Computed values

At the r²SCAN level, Y3Rh4Zn [R-3m] shows a DOS at the Fermi level of 0.32 per eV per atom. According to r²SCAN, ZrTi2Te [Cmcm] has a DOS at the Fermi level of 0.59 per eV per atom. According to r²SCAN, Sc₅CS₄ [No. 87] has a DOS at the Fermi level of 0.44 per eV per atom. According to r²SCAN, Mn₄RbS₈ [No. 166] has a DOS at the Fermi level of 0.27 per eV per atom. At the r²SCAN level, Ag2Zn3 [I4/mmm] shows a DOS at the Fermi level of 0.21 per eV per atom. According to r²SCAN, Y2Cu4InGa3 [P-4m2] has a DOS at the Fermi level of 0.42 per eV per atom. According to r²SCAN, SrPt6Al12 [R-3m] has a DOS at the Fermi level of 0.12 per eV per atom. At the r²SCAN level, Sn₂PtIr [No. 164] shows a DOS at the Fermi level of 0.37 per eV per atom. At the r²SCAN level, Bi₂NiZr₆ [No. 189] shows a DOS at the Fermi level of 0.72 per eV per atom. According to r²SCAN, AlAg₃Ca [No. 194] has a DOS at the Fermi level of 0.41 per eV per atom. At the r2SCAN+rVV10 level, Rh₂Y₅Te₂ [No. 64] shows a DOS at the Fermi level of 0.47 per eV per atom. At the r²SCAN level, Sn₂IrRuSr [No. 129] shows a DOS at the Fermi level of 0.63 per eV per atom. At the r²SCAN level, ZnNiTa [No. 51] shows a DOS at the Fermi level of 0.44 per eV per atom. At the r²SCAN level, Zn₁₂Au₆Mn [No. 148] shows a DOS at the Fermi level of 0.26 per eV per atom. At the r2SCAN+rVV10 level, IrSr₂SbN [No. 123] shows a DOS at the Fermi level of 0.42 per eV per atom. At the r²SCAN level, V₁₇Zr₂ [No. 166] shows a DOS at the Fermi level of 0.88 per eV per atom. According to r²SCAN, In₃Pt₂PdSc₃ [No. 189] has a DOS at the Fermi level of 0.64 per eV per atom. At the r²SCAN level, Ce2C3 [I-43d] shows a DOS at the Fermi level of 0.70 per eV per atom. According to r²SCAN, IrMnTi₂ [No. 225] has a DOS at the Fermi level of 0.20 per eV per atom. According to r²SCAN, Pr2Co6Al19 [C2/m] has a DOS at the Fermi level of 0.26 per eV per atom. At the r2SCAN+rVV10 level, La₅Sb₃ [No. 193] shows a DOS at the Fermi level of 0.81 per eV per atom. According to r²SCAN, Sr3WN3 [Cmcm] has a DOS at the Fermi level of 0.34 per eV per atom. According to r²SCAN, Pt₆NiFe₅ [No. 65] has a DOS at the Fermi level of 0.46 per eV per atom. According to r²SCAN, ZnRhTi₂ [No. 123] has a DOS at the Fermi level of 0.76 per eV per atom. According to r²SCAN, Ta₂TiIn₂S₆ [No. 12] has a DOS at the Fermi level of 0.34 per eV per atom. According to r2SCAN+rVV10, Bi2In2Te5 [P-3m1] has a DOS at the Fermi level of 0.46 per eV per atom. According to r²SCAN, Sn₂InPt₂RhY₃ [No. 38] has a DOS at the Fermi level of 0.43 per eV per atom. At the r²SCAN level, Au₃AgY [No. 11] shows a DOS at the Fermi level of 0.31 per eV per atom. At the r²SCAN level, Sn₃In₃Sr₂ [No. 47] shows a DOS at the Fermi level of 0.45 per eV per atom. At the r²SCAN level, Au₂EuGe₂ [No. 139] shows a DOS at the Fermi level of 0.44 per eV per atom. At the r²SCAN level, Ca3Zn2Al7 [R-3m] shows a DOS at the Fermi level of 0.35 per eV per atom. According to r²SCAN, NiGeSe [No. 14] has a DOS at the Fermi level of 0.13 per eV per atom.